| Compound | Symmetry | System | Theory | Remark | Result |
|---|---|---|---|---|---|
| AlNi₂Zn | P4/mmm, no. 123 | - | r2SCAN | - | mean atoms-in-molecules (AIM) basin volume for Ni 14.9 Å³; mean atoms-in-molecules (AIM) basin volume for Zn 11.4 Å³; mean atoms-in-molecules (AIM) basin volume for Al 5.5 Å³ |
| AcFeO₆Pu | P312, no. 149 | - | HSE06 | - | theoretical E_gap 2.58 eV |
| Si2Se3S | Cm | electrons | r2SCAN with spin–orbit coupling | - | Seebeck coefficient α for a doping density of 1e+18/cm³ at 300 K -486 uV/K; Seebeck coefficient α for a doping density of 1e+19/cm³ at 300 K -291 uV/K; Seebeck coefficient α for a doping density of 1e+20/cm³ at 300 K -117 uV/K; Seebeck coefficient α for a doping density of 1e+21/cm³ at 300 K -32 uV/K |
| In2Al3P5 | I-4m2 | at 3 GPa | HISS | - | theoretical lowest direct bandgap 2.354 eV |
| wurtzite GaN | P63mc | Fe on Ga's site next to a vacancy of Ga | r2SCAN | - | (+/0) CTL above the VBM 0.15 eV; (0/-) CTL above the VBM 0.97 eV; (-/2-) CTL above the VBM 1.39 eV; (2-/3-) CTL above the VBM 1.88 eV |
| FeMnSi₈ | Cmmm, no. 65 | - | BEEF-vdW | - | electronic DOS in a window of about ±0.2 eV centered on the Fermi energy 0.447 states/eV per atom; electron spin polarization in an energy window around E_F -13.77 % |
| Pr7Ni2Si5 | Pnma | - | r2SCAN | - | V/N 24.6 Å³/atom |
| Zr3Pt2AuAl3 | P-62m | (10-10) surface, 17.7 Å film | r2SCAN | - | electronic DOS in a window of about ±0.2 eV centered on the Fermi energy 0.503 states/eV per atom |
| Ba₂Pt₆SnZn | C2/m, no. 12 | - | r2SCAN | - | electric field gradient (EFG) V_zz at barium nuclei 1.65 ×10²¹ V/m²; EFG asymmetry (Ba) 0.72; magnitude of C_Q(Ba) 9.42 MHz; highest-frequency Ba NQR line 5.10 MHz; electric field gradient (EFG) V_zz at zinc nuclei -9.99 ×10²¹ V/m²; EFG asymmetry (Zn) 0.19 |
| Hg₂SeTe₃Zn₂ | P4̄m2, no. 115 | - | PBEsol | - | theoretical E_gap 0.00 eV |
| Ag₂SSe₂Te | Cc, no. 9 | electrons in the conduction band | r2SCAN with spin–orbit coupling | The undoped crystal's own electrons and holes change the coefficient by 10 μV/K or more up to 10¹⁹ per cm³ at 900 K, and the second set's often at heavier doping and lower temperature too. Those values hang on the gap, and on giving electrons and holes the same relaxation time. r2SCAN usually makes a gap too narrow. HSE06 gives these bands a gap of 1.24 eV | Seebeck coefficient α for a doping density of 1e+18/cm³ at 600 K -601 uV/K; Seebeck coefficient α for a doping density of 1e+19/cm³ at 600 K -414 uV/K; Seebeck coefficient α for a doping density of 1e+20/cm³ at 600 K -233 uV/K; Seebeck coefficient α for a doping density of 1e+21/cm³ at 600 K -90 uV/K |
| amorphous W46Al28Mo26 | - | - | r2SCAN | a learned potential made the glass | ρ 12.287 g/cm3; ⟨CN⟩ 12.617; average nearest-neighbor bond length 2.835 Å; formation energy E_f 0.173 eV atom⁻¹ |
| MoSi2-type PdTi₂ | - | uniaxial strain ε = -1.5% along [100] | PBEsol+SOC | - | theoretical E_gap 0.00 eV |
| C₁₄H₁₄O₂ | P1̄, no. 2 | - | r2SCAN+rVV10 | - | elastic constant C44 6.0 GPa; elastic constant C55 2.1 GPa; elastic constant C66 6.1 GPa; elastic constant C14 0.1 GPa; elastic constant C15 1.0 GPa; elastic constant C16 -1.2 GPa |
| Cl₆GaRb₂Y | R3̄, no. 148 | - | r2SCAN+rVV10 | - | conduction-band density-of-states effective mass 1.8 m_0; CB effective density of states at 300 K 6e+19 per cm³; energy of the next conduction band above the lowest one 0.39 eV; effective mass of a hole (m*_h) 1.2 m_0; hole DOS effective mass 2.7 m_0; effective valence band density of states (300 K) 1.1e+20 per cm³ |
| Al₂Ca₅Ga | I4/mcm, no. 140 | - | r2SCAN | - | theoretical E_gap 0.00 eV |